Simulation summary

Within GGA-PBEsol, Ir$_2$RuVO$_8$ (Immm, #71) (remark: doubtful: the cell and its end members may not have kept one structure) is found to have a mixing enthalpy with respect to Cmmm RuIrO$_4$ and Cmmm VIrO$_4$ of 2.153 meV/atom.